At the r²SCAN level, orthorhombic Ca2SnO4 (#55) shows a DOS effective mass md* of the conduction band of 0.39 m0, a conduction band effective density of states Nc at 300 K of 6.2e+18 cm⁻³, an energy separation to the next conduction band of 1.30 eV, an effective mass of holes of 3.0 m0, an effective hole mass for density of states calculations of 7.2 m0 and an effective DOS Nv (T = 300 K) of 4.9e+20 cm⁻³. At the HSE level, As on N's site next to interstitial N in wurtzite GaN (P63mc) (remark: As_N–N_i(+3) has rearranged away from the named sites; shallow levels aren't counted) shows a most positive stable charge state of 3 e. At the r²SCAN level, triclinic SrSi7P10 (#1) (at T = 600 K) shows a size of cubic forces relative to harmonic forces in per cent for classical thermal motion of 21, a four-phonon percentage of the total scattering rate of heat-carrying phonons of 21 and a percentage of κ_lat carried by phonon coherences of 33. According to r²SCAN, hexagonal ScZrP (#189) has a Sc 3d partial density of states at the Fermi level per eV per Sc atom of 0.66, a Zr 4d partial density of states at the Fermi level per eV per Zr atom of 0.75 and a P 3p partial density of states at the Fermi level per eV per P atom of 0.070.